compound; symmetry; functional; result
Mn3Ta2O8; C2/c; PBE+U; conventional cell volume (Z = 4) 704.6 Å³
orthorhombic CrAl; Imma; MACE-MPA-0 (machine-learned potential); "conventional cell volume 105.3 Å³; number of atoms in the cell 8; volume per atom 13.16 Å³"
orthorhombic LaIrGa2; Cmcm; rev-vdW-DF2; "conventional cell volume 338.1 Å³; number of atoms in the cell 16"
Ag6SiO4(SO4); I41/amd; r2SCAN; conventional cell volume (Z = 4) 867.8 Å³
SrPdAs; P63/mmc; PBEsol; conventional cell volume (Z = 2) 139.0 Å³
trigonal SiGe; P3m1; PET-OMat-S (machine-learned potential); "conventional cell volume 131.9 Å³; number of formula units Z 3; volume per atom 21.98 Å³"
orthorhombic VOSe; Cmmm; PBE; conventional cell volume (Z = 4) 176.4 Å³
InScAl2O6; Cm; r2SCAN; "conventional cell volume (Z = 2) 199.7 Å³; volume per atom 9.987 Å³"